Task: estimate the r²SCAN+rVV10 result for Ag4Te3 (space group Fd-3m).
Answer: volume of the conventional unit cell (56 atoms) 1572 Å³

Q: What does DFT-LDA give for Zn2CdHgS3Se (space group Amm2)?
A: The conventional cell volume is 357.7 Å³, the number of formula units Z is 2 and the volume per atom is 22.36 Å³.

Task: estimate the CHGNet 0.3.0 (machine-learned potential) result for BaSrZnO3 (space group Imm2).
Answer: unit cell volume 202.0 Å³ and number of atoms in the cell 12

Task: estimate the CHGNet 0.3.0 (machine-learned potential) result for Hg2ZnSe3 (space group P3m1).
Answer: conventional cell volume 169.2 Å³ and number of atoms in the cell 6

Task: estimate the HSE result for Cu (space group Fm-3m).
Answer: unit cell volume 47.92 Å³, number of atoms in the cell 4 and volume per atom 11.98 Å³

Task: estimate the r²SCAN+rVV10 result for Sr2Ni3 (space group P-3m1).
Answer: volume of the unit cell (Z = 1) 122.9 Å³

Task: estimate the LAK result for rhombohedral tetraboron carbide.
Answer: cell volume V (hexagonal axes) 335.7 Å³, number of atoms in the cell 45 and volume per atom 7.460 Å³

Task: estimate the GGA-PBEsol result for B6As5Sb (space group Cm).
Answer: unit cell volume (Z = 2) 344.0 Å³

Task: estimate the r²SCAN+rVV10 result for HgSe2·2NH3 (space group P-1).
Answer: cell volume V 144.7 Å³ and number of atoms in the cell 11

Q: What does GGA-PBEsol give for Mn4Pd8MgZnBi2 (space group C2/m)?
A: The unit cell volume is 507.2 Å³ and the number of formula units Z is 2.

Task: estimate the r²SCAN+U result for LiCuRhF6 (space group C2/c).
Answer: unit cell volume (Z = 4) 387.4 Å³

Task: estimate the r²SCAN result for RbIn2Sn2As5 (space group P-4m2).
Answer: volume of the conventional unit cell 300.8 Å³ and number of formula units Z 1

Task: estimate the Buckingham (force field) result for brookite TiO2 (space group Pbca).
Answer: cell volume V (24 atoms) 253.6 Å³

Q: What does optB88-vdW give for TeBr3 (space group Cm)?
A: The unit-cell volume (Z = 4) is 552.2 Å³.

Q: What does r²SCAN+D3(BJ) give for rock-salt caesium hydride?
A: The cell volume V (Z = 4) is 251.2 Å³.

Q: What does PET-OMat-S (machine-learned potential) give for Ba5Mg (space group Cmmm)?
A: The volume of the conventional unit cell (Z = 2) is 657.9 Å³.